Computed values

According to GGA-PBEsol, Ta5Tl2Te2 [I4/mmm] has a volume of the conventional unit cell of 399.6 Å³, a number of atoms in the cell of 18 and a volume per atom of 22.20 Å³.